Computed values

| Compound | Symmetry | Method | Result |
|---|---|---|---|
| monoclinic Eu<sub>2</sub>GeSe<sub>4</sub> | No. 4 | PBEsol+U | C<sub>46</sub> -0.4 GPa |
| tetragonal Sr<sub>2</sub>Ir<sub>4</sub>Ge<sub>3</sub>Sb | No. 115 | r2SCAN meta-GGA | C<sub>11</sub> 183 GPa; C<sub>12</sub> 111 GPa; C<sub>13</sub> 105 GPa; C<sub>33</sub> 191 GPa; C<sub>44</sub> 56.0 GPa; C<sub>66</sub> 53.8 GPa |
| orthorhombic Yb<sub>2</sub>Ni<sub>3</sub>B<sub>6</sub> | No. 65 | r2SCAN meta-GGA | C<sub>11</sub> 352 GPa; C<sub>12</sub> 102 GPa; C<sub>13</sub> 117 GPa; C<sub>22</sub> 418 GPa; C<sub>23</sub> 72.2 GPa; C<sub>33</sub> 342 GPa |
| trigonal KAg<sub>2</sub>FeV<sub>2</sub>O<sub>8</sub> | No. 147 | r2SCAN+U | C<sub>15</sub> -3.1 GPa |
| orthorhombic MnIn<sub>2</sub>SbO<sub>8</sub> | No. 65 | r2SCAN+U | C<sub>44</sub> 47.2 GPa; C<sub>55</sub> 111 GPa; C<sub>66</sub> 27.6 GPa |
| monoclinic C<sub>8</sub>H<sub>5</sub>F | No. 4 | r2SCAN+rVV10 | C<sub>44</sub> 5.8 GPa; C<sub>55</sub> 4.0 GPa; C<sub>66</sub> 4.4 GPa; C<sub>15</sub> 2.1 GPa; C<sub>25</sub> -0.5 GPa; C<sub>35</sub> -0.9 GPa |
| Mg5Pt4Cu | P4/mmm | r2SCAN meta-GGA | C<sub>11</sub> 203 GPa; C<sub>12</sub> 69.1 GPa; C<sub>13</sub> 103 GPa; C<sub>33</sub> 135 GPa; C<sub>44</sub> 84.7 GPa; C<sub>66</sub> 65.6 GPa |
| monoclinic Ag<sub>2</sub>ZrTe<sub>3</sub> | No. 12 | r2SCAN+rVV10 | C<sub>46</sub> 0.7 GPa |